Calculated properties

Calculations on FeTi2Ga2 [P4/mbm] with PBEsol yield a unit cell volume of 146.9 Å³ and a number of atoms in the cell of 10.

Calculations on ordered W0.5Mo0.5S2 [Amm2] with LDA yield a unit-cell volume (12 atoms) of 207.9 Å³.

Calculations on N2 Sc1 Y1 [R3m] with PBEsol yield a volume of the unit cell (hexagonal axes, 48 atoms) of 610.0 Å³ and a volume per atom of 12.71 Å³.

Calculations on KNO2 [Cm] with MACE-MPA-0+D3(BJ) (machine-learned potential) yield a volume of the conventional unit cell of 149.1 Å³ and a number of formula units Z of 2.

Calculations on Ca1 Fe4 Ge4 La1 [P4/mmm] with PBEsol yield a unit cell volume of 163.5 Å³ and a number of atoms in the cell of 10.

Calculations on Ir1 Mg1 Pb1 Sc1 [F-43m] with r2SCAN yield a conventional cell volume (16 atoms) of 296.7 Å³.

Calculations on Ti2 V1 Zn1 [P4/mmm] with r2SCAN yield a conventional cell volume of 62.88 Å³ and a number of formula units Z of 1.

Calculations on thortveitite-type Zn2V2O7 with PET-OMAD-S (machine-learned potential) yield a volume of the conventional unit cell of 263.4 Å³ and a number of atoms in the cell of 22.